DFT results

## tetragonal intermetallic Ti5PdPt2 [P-4m2]
r2SCAN results
ρλ along the worst axis: 28.0 ×10⁻¹⁶ Ω m²